Crystal  Symmetry  Functional  Elastic constant C33 [GPa]  Elastic constant C44 [GPa]  Elastic constant C66 [GPa]  experimental value
sodium bromate (NaBrO3)  P2_13, cubic  revTPSS  48.6  14.6  14.6  C44 = 15 GPa (cubic, single crystal, 298 K)